Simulation summary

tetragonal Nb5In2 in #139 | r2SCAN+rVV10 | magnetic moment per formula unit: 0.00 μB